DFT results

Formula; Space group; Method; Mean distance from the Se site to its first shell of neighbours [Å]
TlCuTiSe3; P21/m; HSE06 hybrid DFT; 2.531